Simulation summary

r2SCAN+U run on SrBiFeTiO6 (space group R3) finished: B/G ratio = 1.86, longitudinal elastic wave velocity (vl) = 5.61 km/s, transverse speed of sound = 3.14 km/s, average sound speed v_avg = 3.50 km/s, Debye temperature (ΘD) = 450 K, minimum lattice thermal conductivity κ_min = 1.2 W/(m K)
DFT-PBEsol run on B6P (space group R-3m) finished: relative permittivity εr (electronic contribution, averaged over directions) = 7.626, directionally averaged long-wavelength refractive index = 2.762, signed birefringence (nε − nω) = 0.001; vs experiment: refractive index = 2.8 (at 589 nm, in the basal plane, 300 K)
DFT-r2SCAN run on Y2Ru2In (space group Immm), (011) surface, ending in half a plane of In over YRu finished: perpendicular relaxation of the outermost indium atoms away from the slab's central plane = -0.05 angstrom
DFT-HSE06 run on Ag2PO3F (space group C2/c), interstitial F (remark: further charges may be stable) finished: (0/-1) charge transition level above the VBM = 0.79 eV, (0/-1) charge transition level below the CBM = 1.89 eV
DFT-r2SCAN run on Ba5Co5O14 (space group P-3m1) finished: bulk modulus K = 115 GPa
DFT-r2SCAN run on KYbSiS4 (space group P21) finished: C46 = 0.0 GPa
DFT-r2SCAN run on ScTiAg4 (space group P4/mmm) finished: volume dependence of the magnetic moment, ∂ln m/∂ln V = 1.71, bulk modulus B = 108 GPa
DFT-r2SCAN run on Y3Ag3Zn2 (space group P-62m) finished: hyperbolic bandwidth = 0.00 eV, average interband contribution to Im(ε) in the 800–2500 nm range = 36